Computed values

Ga5As3Se3 (Pmm2, No. 25), Se antisite on the Ga site, Wyck. 2h, x/a = 0.5, y/b = 0.17, z/c = 0.5
functional: r²SCAN+rVV10 with HSE06 band edges
(+/0) level relative to the valence band maximum: 0.46 eV
(+/0) level's depth below the conduction band minimum: 1.01 eV
(0/-) level relative to the valence band maximum: 0.56 eV
(0/-) level's depth below the conduction band minimum: 0.90 eV

beta-Si3N4, substitutional Au impurity at the Si site
functional: r²SCAN with HSE06 band edges
(2-/3-) level relative to the valence band maximum: 3.38 eV
(2-/3-) level's depth below the conduction band minimum: 2.39 eV

tetragonal CaWO4, W self-interstitial
functional: HSE06 hybrid DFT
(+/0) level relative to the valence band maximum: 3.91 eV
(+/0) level's depth below the conduction band minimum: 1.77 eV

BaYCuSe3 (Cmcm, No. 63), Y antisite on the Cu site
functional: r²SCAN+rVV10 with HSE06 band edges
remark: further charges may be stable
(2+/+) level relative to the valence band maximum: 1.63 eV
(2+/+) level's depth below the conduction band minimum: 0.15 eV
(+/0) level relative to the valence band maximum: 1.74 eV
(+/0) level's depth below the conduction band minimum: 0.04 eV

HfO2 (Pca2_1, No. 29), Mg–Ta complex (Mg_Hf–Ta_Hf)
functional: r2SCAN meta-GGA
remark: some electrons of Mg_Hf–Ta_Hf(-5) may be the host's own; Mg_Hf–Ta_Hf(-5) may not be converged; some electrons of Mg_Hf–Ta_Hf(-6) may be the host's own; Mg_Hf–Ta_Hf(-6) may not be converged
(5-/6-) level relative to the valence band maximum: 5.08 eV

zircon-type HfSiO4, N–P complex (N_O–P_Si)
functional: PBE0
remark: N_O–P_Si(+5) may not be converged
(5+/2+) level relative to the valence band maximum: 1.20 eV

wurtzite-derived Mg2PN3, substitutional Si impurity at the N site, 8b position, fractional coordinates 0.14, 0.2, 0.55
functional: r²SCAN with HSE06 band edges
(3+/2+) level relative to the valence band maximum: 0.51 eV
(3+/2+) level's depth below the conduction band minimum: 4.55 eV
(2+/+) level relative to the valence band maximum: 1.26 eV
(2+/+) level's depth below the conduction band minimum: 3.80 eV
(+/0) level relative to the valence band maximum: 1.49 eV
(+/0) level's depth below the conduction band minimum: 3.58 eV

NdSF (P4/nmm), F vacancy
functional: HSE06 hybrid DFT
remark: 4f levels left out
(+/0) level relative to the valence band maximum: 2.13 eV
(+/0) level's depth below the conduction band minimum: 0.02 eV

CuGa3As2Te2 (P-4m2, No. 115), Cu antisite on the Ga site, Wyckoff 1d, x = 0, y = 0, z = 0.5
functional: r²SCAN+rVV10 with HSE06 band edges
remark: further charges may be stable
(0/-) level relative to the valence band maximum: 0.04 eV
(0/-) level's depth below the conduction band minimum: 0.90 eV
(-/2-) level relative to the valence band maximum: 0.14 eV
(-/2-) level's depth below the conduction band minimum: 0.79 eV

bixbyite In2O3 (Ia-3, No. 206), Ge–F complex (Ge_In–F_i)
functional: r2SCAN meta-GGA
remark: Ge_In–F_i can rearrange into a lower defect
(+/0) level relative to the valence band maximum: 0.01 eV

ZnMo2O7 (P21), interstitial H
functional: DD-RSH-CAM
(+/0) level relative to the valence band maximum: 4.58 eV
(+/0) level's depth below the conduction band minimum: 2.49 eV
(0/-) level relative to the valence band maximum: 6.96 eV
(0/-) level's depth below the conduction band minimum: 0.10 eV

wurtzite GaN, F in an interstitial position
functional: r²SCAN with HSE06 band edges
(+/-) level relative to the valence band maximum: 0.57 eV
(+/-) level's depth below the conduction band minimum: 2.62 eV

orthorhombic BeSiN2 (Pna21), interstitial H
functional: HSE06 hybrid DFT
(+/-) level relative to the valence band maximum: 3.92 eV
(+/-) level's depth below the conduction band minimum: 2.58 eV

Al4Sb3As (P-43m), interstitial As
functional: r²SCAN+rVV10 with HSE06 band edges
remark: further charges may be stable
(+/-) level relative to the valence band maximum: 0.68 eV
(+/-) level's depth below the conduction band minimum: 0.74 eV

BiIn3S4 (Cc, No. 9), H in an interstitial position
functional: DD-RSH-CAM
(+/0) level relative to the valence band maximum: 1.25 eV
(+/0) level's depth below the conduction band minimum: 0.01 eV

Y2(CO3)3 (I2_13, No. 199), substitutional Co impurity at the Y site
functional: r²SCAN with HSE06 band edges
remark: further charges may be stable
(0/-) level relative to the valence band maximum: 2.72 eV
(0/-) level's depth below the conduction band minimum: 5.01 eV
(-/2-) level relative to the valence band maximum: 6.41 eV
(-/2-) level's depth below the conduction band minimum: 1.32 eV

Cd2SiAs4 (Pnma, No. 62), missing As atom, crystallographic site 4c, frac. coords. [0.1, 0.25, 0.96]
functional: r²SCAN with HSE06 band edges
remark: further charges may be stable
(2-/3-) level relative to the valence band maximum: 0.71 eV
(2-/3-) level's depth below the conduction band minimum: 0.06 eV

BaGeSiS4 (P2_1/m, No. 11), missing Si atom
functional: r²SCAN+rVV10 with HSE06 band edges
(2-/3-) level relative to the valence band maximum: 2.79 eV
(2-/3-) level's depth below the conduction band minimum: 0.61 eV
(3-/4-) level relative to the valence band maximum: 2.82 eV
(3-/4-) level's depth below the conduction band minimum: 0.58 eV

zinc-blende GaAs (F-43m, No. 216), As–Mg complex (As_Ga–Mg_Ga)
functional: HSE06 hybrid DFT
(+/0) level relative to the valence band maximum: 0.74 eV
(+/0) level's depth below the conduction band minimum: 0.61 eV
(0/-) level relative to the valence band maximum: 1.09 eV
(0/-) level's depth below the conduction band minimum: 0.25 eV

α-Al4SiC4, H in an interstitial position
functional: r²SCAN with HSE06 band edges
(+/-) level relative to the valence band maximum: 1.24 eV
(+/-) level's depth below the conduction band minimum: 0.70 eV

glassy O57.14Al28.57Mg14.29, C in an interstitial position, averaged over sites
functional: r2SCAN meta-GGA
remark: the same calculation in HSE06 failed its lab check; a learned potential made the glass
(2+/0) level relative to the valence band maximum: 2.41 eV
(+/-) level relative to the valence band maximum: 2.40 eV
(-/3-) level relative to the valence band maximum: 3.36 eV
(2+/-) level relative to the valence band maximum: 2.44 eV
(+/2-) level relative to the valence band maximum: 2.77 eV

hexagonal perovskite Ba3MgSb2O9, missing Sb atom
functional: HSE06 hybrid DFT
(0/-) level relative to the valence band maximum: 1.59 eV
(0/-) level's depth below the conduction band minimum: 3.23 eV
(-/2-) level relative to the valence band maximum: 2.74 eV
(-/2-) level's depth below the conduction band minimum: 2.07 eV
(2-/5-) level relative to the valence band maximum: 2.80 eV
(2-/5-) level's depth below the conduction band minimum: 2.02 eV

KNb3O8 (Cmcm, No. 63), missing Nb atom
functional: HSE06 hybrid DFT
(-/2-) level relative to the valence band maximum: 2.78 eV
(-/2-) level's depth below the conduction band minimum: 1.34 eV

BiInS3 (Pnma, No. 62), H in an interstitial position
functional: DD-RSH-CAM
(+/0) level relative to the valence band maximum: 2.22 eV
(+/0) level's depth below the conduction band minimum: 0.07 eV

Cu2CdGeSe2S2 (Fmm2, No. 42), substitutional F impurity at the S site
functional: r²SCAN with HSE06 band edges
(+/-) level relative to the valence band maximum: 0.97 eV
(+/-) level's depth below the conduction band minimum: 0.25 eV

Ge(SeO3)2 (Pa-3, No. 205), substitutional As impurity at the Ge site
functional: r²SCAN with HSE06 band edges
(+/-) level relative to the valence band maximum: 3.64 eV
(+/-) level's depth below the conduction band minimum: 1.45 eV

RbAlSiO4 (Pna2_1, No. 33), Al antisite on the Si site
functional: r²SCAN with HSE06 band edges
remark: further charges may be stable
(0/-) level relative to the valence band maximum: 2.38 eV
(0/-) level's depth below the conduction band minimum: 3.87 eV

alpha-BeI2, substitutional Ga impurity at the Be site
functional: HSE06 hybrid DFT
(+/0) level relative to the valence band maximum: 2.13 eV
(+/0) level's depth below the conduction band minimum: 2.65 eV
(0/-) level relative to the valence band maximum: 2.29 eV
(0/-) level's depth below the conduction band minimum: 2.48 eV

Sr2MgBiSb (Cmc21), Sr vacancy, site 4a at 0 0.03 0
functional: HSE06 hybrid DFT
remark: further charges may be stable
(2+/-) level relative to the valence band maximum: 0.04 eV
(2+/-) level's depth below the conduction band minimum: 1.14 eV
(-/2-) level relative to the valence band maximum: 0.10 eV
(-/2-) level's depth below the conduction band minimum: 1.08 eV

RbDyO2 (R-3m, No. 166), H in an interstitial position
functional: HSE06 hybrid DFT
remark: 4f levels left out
(+/-) level relative to the valence band maximum: 3.67 eV
(+/-) level's depth below the conduction band minimum: 1.40 eV

CuMg2InS4 (I-42m, No. 121), substitutional N impurity at the S site
functional: DD-RSH-CAM
remark: further charges may be stable
(0/-) level relative to the valence band maximum: 2.43 eV
(0/-) level's depth below the conduction band minimum: 0.90 eV

baddeleyite (ZrO2), Ca–Y complex (Ca_Zr–Y_Zr)
functional: r2SCAN meta-GGA
remark: the host may rearrange around Ca_Zr–Y_Zr(-1)
(-/3-) level relative to the valence band maximum: 0.85 eV